1. amorphous Sr–Ti–O (20 at.% Sr, 20 at.% Ti and 60 at.% O), point defect Nᵢ, mean over sites: HSE06 (remark: this method failed its lab check; a learned potential made the glass) U_eff (q = 0) 0.36 eV, U_eff (q = -1) 0.97 eV, U_eff (q = -2) -1.12 eV